Simulation summary

RbTi2Br9 (P2/c); r2SCAN+rVV10; atomic volume 30.0 Å³ per atom